DFT results

Calculations on orthorhombic BaPd₂AsBi (Fmmm) with r2SCAN yield a volume of the conventional unit cell (40 atoms) of 962.4 Å³.

With PBE, we obtain for YFeS3 (Pm-3m) a volume of the conventional unit cell (5 atoms) of 93.22 Å³ and a volume per atom of 18.64 Å³.

With MACE-MPA-0+D3(BJ) (machine-learned potential), we obtain for Sn4S7Se (Cm) a volume of the conventional unit cell of 542.9 Å³, a number of atoms in the cell of 24 and a volume per atom of 22.62 Å³.

With PET-OMAD-S (machine-learned potential), we obtain for tetragonal LaNi₂Si₂ (I4/mmm) a volume of the conventional unit cell (Z = 2) of 158.4 Å³.

Calculations on trigonal Y₃Sb₂Te (P3̄m1) with PBEsol yield a volume of the conventional unit cell (6 atoms) of 171.2 Å³.

With r2SCAN, we obtain for Ti2PbC (P63/mmc) a volume of the conventional unit cell (8 atoms) of 124.6 Å³ and a volume per atom of 15.58 Å³.

With r2SCAN, we obtain for Mg5Tc2 (I4/mmm) a volume of the conventional unit cell (Z = 2) of 266.7 Å³.

With HSE06, we obtain for rhombohedral CoO₂H (R3̄m) a volume of the conventional unit cell (hexagonal axes) of 89.88 Å³ and a number of atoms in the cell of 12.

With r2SCAN, we obtain for tetragonal InGaSb₂ (P4/mmm) a volume of the conventional unit cell of 104.4 Å³ and a number of formula units Z of 1.

With r2SCAN, we obtain for hexagonal SrPtSb (P6̄m2) a volume of the conventional unit cell of 81.03 Å³, a number of formula units Z of 1 and a volume per atom of 27.01 Å³.

Calculations on rhombohedral AgLi₅AlSn (R3m) with PET-OMat-S (machine-learned potential) yield a volume of the conventional unit cell (hexagonal axes) of 412.3 Å³, a number of formula units Z of 3 and a volume per atom of 17.18 Å³.

With PET-MAD-S 1.6 (machine-learned potential), we obtain for WS2 (Fd-3m) a volume of the conventional unit cell (48 atoms) of 853.7 Å³ and a volume per atom of 17.79 Å³.

Calculations on trigonal Re₂H (P3̄m1) with PBE yield a volume of the conventional unit cell of 31.62 Å³ and a number of atoms in the cell of 3.

With PET-OMat-S (machine-learned potential), we obtain for hexagonal Pd₂Si (P6₃/mmc) a volume of the conventional unit cell of 86.52 Å³, a number of atoms in the cell of 6 and a volume per atom of 14.42 Å³.

With PBEsol, we obtain for cubic LuAlF₆ (Fm3̄m) a volume of the conventional unit cell (32 atoms) of 491.1 Å³ and a volume per atom of 15.35 Å³.

Calculations on rhombohedral Au₂Sn₃ (R3̄c) with r2SCAN yield a volume of the conventional unit cell (hexagonal axes) of 748.3 Å³ and a number of atoms in the cell of 30.